Simulation summary

Formula, Space group, Case, Method, Remark, Result
CrPt2Zn, I4/mmm, -, DFT-r2SCAN, "metallic, and in good metals electrons carry most of the heat", "Pugh's ratio B/G 2.17; speed of sound (longitudinal) 4.64 km/s; shear-wave speed cs 2.48 km/s; Debye-averaged speed of sound 2.77 km/s; ΘD 339 K; κL,min 0.91 W/(m·K)"
rhombohedral CuCrS2, R3m, -, DFT-r2SCAN, -, net magnetization 0.00 Bohr magnetons per atom
cubic antiperovskite Ca3AuN, -, +1.2% uniaxial strain along [001], PET-MAD-S 1.6 (machine-learned potential), -, lowest optical phonon frequency at Γ (imaginary shown as negative) 64.80 cm^-1
monoclinic Cs2KU2Si4O14, P2/m, -, r²SCAN+U, -, n(U 5f) per atom summed over filled states 2.6; mean energy of the filled uranium 5f states measured from the valence band edge -1.91 eV; n(Si 3p) per atom summed over filled states 0.9; mean energy of the filled silicon 3p states measured from the valence band edge -6.71 eV; n(O 2p) per atom summed over filled states 5.0; mean energy of the filled oxygen 2p states measured from the valence band edge -4.64 eV
Mg3PdCu2, P-3m1, -, DFT-r2SCAN, -, shear modulus μ 36.6 GPa; tensile modulus 96.1 GPa; transverse contraction ratio 0.31; volumetric mass density 5.51 g/cm³; bulk modulus under hydrostatic loading 85.1 GPa; universal anisotropy index A^U 3.1
orthorhombic Mo3Ge2Si4, Immm, -, DFT-r2SCAN, -, average volume per atom 13.9 A^3/atom
rhombohedral Sc3SnS6, R-3, -, DFT-r2SCAN, -, calculated VBM–CBM gap 0.40 eV
rhombohedral CsNa2Bi, R-3m, -, MS-PBEl, -, enthalpy of formation -0.35 eV/atom